First-principles data

| formula | space group | case | method | remark | result |
|---|---|---|---|---|---|
| C4Te6 | P2_1/c | - | rVV10 | - | atomic volume 27.7 A^3/atom |
| orthorhombic tantalum(V) nitride | - | O substitutional on N, site 8f at 0 0.05 0.12 | DD-RSH-CAM | further charges may be stable | trap level E_t − E_v (+1/0) 2.35 eV; trap depth E_c − E_t (+1/0) 0.00 eV |
| C9H7N5 | P-1 | - | hybrid DFT (HSE06) | - | theoretical energy gap 4.65 eV |
| Co5Ni6Ir | Immm | - | DFT (r2SCAN) | - | magnetisation μ_0M 1.30 T; spin polarisation at the Fermi level -50 % |
| LaMnSi | P4/nmm | - | DFT (PBEsol) | - | atomic volume 19.8 A^3/atom |
| CrGeON | Pmc2_1 | - | DFT (r2SCAN) | - | magnetization M 0.00 μB per atom |
| spinel germanium nitride | - | - | HSEsol | - | elastic constant C33 439 GPa; elastic constant C44 254 GPa; elastic constant C66 254 GPa |
| Y3Sb2Se | P-3m1 | I substitutional on Se, 1 in 4 | TM | - | density of states N(E) averaged over approximately E_F ± 0.4 eV 0.368 states/eV per atom |
| Hf4Ru3Ir | I4/mmm | (100) face, 11.4 Å film | HISS | doubtful: it includes the strain energy of another functional's geometry | surface energy 2.32 J/m^2 |
| TiNb3S4Se4 | P3m1 | - | r2SCAN+D3(BJ) | - | formation energy -1.18 eV atom⁻¹ |
| ErCl3 | C2/m | - | r2SCAN+rVV10 | - | atomic volume 30.1 A^3/atom |
| Y2NO | R-3m | - | SevenNet-0 (machine-learned potential) | - | Hill shear modulus 77.27 GPa; Young's modulus (Voigt–Reuss–Hill average) 199.5 GPa; elastic constant C11 263.1 GPa; elastic constant C12 108.3 GPa; elastic constant C13 112.6 GPa; elastic constant C33 238.4 GPa |
| Ta3NbS8 | R-3m | - | r2SCAN+rVV10 | metallic, and in good metals electrons carry most of the heat | K/G 1.78; v_l 3.65 km s⁻¹; transverse sound velocity 2.07 km s⁻¹; average speed of sound 2.30 km s⁻¹; θ_D 252 K; κ_ph,min 0.59 W m-1 K-1 |
| Sr2AuGa3 | P-6m2 | - | DFT (r2SCAN) | - | Sr 4d partial density of states at the Fermi level per eV per Sr atom 0.56; Au 5d partial density of states at the Fermi level per eV per Au atom 0.15; Ga 4s partial density of states at the Fermi level per eV per Ga atom 0.018; Ga 4p partial density of states at the Fermi level per eV per Ga atom 0.74 |
| HfO2(001) (Pbca) covered by orthorhombic CuTe(001) | - | - | r2SCAN+rVV10 with HSE06 band edges | this method failed a lab check: a barrier's change between two metals on one substrate | n-type Schottky barrier 1.74 eV; p-type Schottky barrier 4.27 eV |
| C14H16Ag2N6O8 | P-1 | at 4 GPa | B3LYP | - | theoretical minimum direct band gap 4.207 eV |